Simulation summary

| Formula | Space group | Theory | Remark | Result |
|---|---|---|---|---|
| AgSbSe3 | C2/m | r²SCAN+rVV10 | - | magnetic moment 0.00 μB per formula unit |
| scandium indium nitride ScInN | P4/nmm | r²SCAN+rVV10 | - | net magnetic moment 0.00 μB per formula unit |
| lithium manganese tungsten fluoride LiMnWF6 | P-421m | r²SCAN+U | - | total magnetic moment per formula unit 0.00 μB |
| chromium manganese boride CrMnB8 | P21212 | r2SCAN | - | magnetic moment 0.00 μB per formula unit |
| Al8 P1 Sb7 | F-43m | HSE06 | - | total magnetic moment 0.00 μB/formula unit |
| nickel lead fluoride NiPbF6 | R-3 | EV93 | other calculations of this phase find no net moment | total spin moment 2.0 μB per formula unit |
| Br2 Mn2 O1 | Fddd | r2SCAN | - | net moment 0.00 μB/formula unit |
| InSb2Te | P4/mmm | LDA | - | net magnetic moment 0.00 μB per formula unit |
| cadmium iron silicide Cd2Fe3Si | R-3m | vdW-DF-cx | another spin order may be lower | total spin moment 5.96 μB/formula unit |
| cadmium manganese selenide CdMnSe2 | C2/m | LAK | - | magnetic moment 0.00 μB/formula unit |
| barium manganese oxide Ba4Mn2O7 | Cmce | r²SCAN+U | - | total spin moment 0.00 μB/formula unit |
| Li4C2H3 | P-6m2 | r2SCAN | - | total magnetic moment per formula unit 0.00 μB |
| lanthanum iron fluoride LaFeF6 | Fm-3m | PBEsol+U | other calculations of this phase find no net moment | net moment per formula unit 5.00 μB |
| intermetallic Ho5Al2Bi2 | Cmce | r²SCAN+rVV10 | 4f moments left out; the magnetic order is undecided | magnetic moment 0.7 μB per formula unit |
| manganese germanide Mn3Ge | Pm-3m | LDA | other calculations of this phase find no net moment | total magnetic moment 5.26 μB per formula unit |
| Cs1 S4 Sb2 | P-1 | r²SCAN+rVV10 | - | total spin moment 0.00 μB per formula unit |
| O24 S2 Se4 Sn3 | P-1 | r²SCAN+rVV10 | - | total spin moment 0.00 μB/formula unit |
| S2 Si1 | I4122 | HSE06+D3 | - | total spin moment 0.00 μB/formula unit |
| molybdenum platinum silicide MoPt2Si3 | Pmc21 | r2SCAN | - | net moment 0.00 μB/formula unit |
| manganese platinum oxide MnPtO4 | P-1 | PBEsol+SOC | - | total spin moment 0.00 μB per formula unit |
| intermetallic Ni2Cu3Ag3Al2 | Pm | PBEsol+SOC | - | net moment per formula unit 0.40 μB |
| Al1 As1 Cd1 Se1 | R3m | r2SCAN | - | magnetic moment 0.00 μB per formula unit |
| Ge3 Pb1 Se3 Te1 | Pm-3m | r²SCAN+rVV10 | - | net magnetic moment 0.00 μB/formula unit |
| Nb15 O64 Se1 Sr24 | R3m | r2SCAN | the magnetic order is undecided | magnetic moment 1.00 μB per formula unit |
| CuCoSe2 | P3m1 | PBEsol | not the ground state | total magnetic moment 1.23 μB per formula unit |
| B6 Mn7 Si2 | Cmmm | r2SCAN | the magnetic order is undecided | total magnetic moment per formula unit 10.60 Bohr magnetons |
| intermetallic Cu3Be | P4/mmm | r2SCAN | - | total spin moment 0.00 μB per formula unit |
| C3 Mn1 N3 Rb1 | Fm-3m | PBEsol | another spin order may be lower | total spin moment 1.00 μB per formula unit |
| Mn1 O21 P6 Si2 | P21/c | r²SCAN+U | the magnetic order is undecided | total magnetic moment 3.0 μB per formula unit |
| lithium ruthenium lead oxide LiRuPb2O6 | R3 | LDA | - | magnetic moment per formula unit 0.01 μB |
| chromium platinum cobalt phosphide CrPt4CoP | P4/mmm | AM05 | doubtful; another spin order may be lower | total spin moment 2.11 μB/formula unit |
| intermetallic PaAl2 | R-3m | PBE | - | magnetic moment 0.00 μB/formula unit |